We ran r2SCAN on TiFeCoSi (F-43m) and found that its hull distance is 37 meV per atom, its cohesive energy of the solid is 5.25 eV per atom, its density of states at the Fermi energy is 0.26 per eV per atom, its unrenormalized Sommerfeld coefficient γ0 is 2.48 mJ/(mol K²) and its mass density is 6.83 g/cm3.
When RuCoCuAl (P4mm) (+6.75% shear strain between [001] and [110]) is calculated with PBEsol+DMFT, the γel is 19.332 mJ/(mol K²).
We ran r2SCAN on Sc₅Sb₂As₂ (Cmce) and found that its hull distance is 60 meV per atom, its cohesive energy of the solid is 4.65 eV per atom, its density of states at the Fermi energy is 0.58 per eV per atom, its unrenormalized Sommerfeld coefficient γ0 is 12.24 mJ/(mol K²), its mass density is 5.20 g/cm3 and its ΔEf with SOC is -1.205 eV per atom.
We ran r2SCAN on Zn4Ga9Al11 (Cmmm) and found that its hull distance is 112 meV per atom, its cohesive energy of the solid is 2.84 eV per atom, its density of states at the Fermi energy is 0.33 per eV per atom, its unrenormalized Sommerfeld coefficient γ0 is 18.7 mJ/(mol K²) and its mass density is 4.92 g/cm3.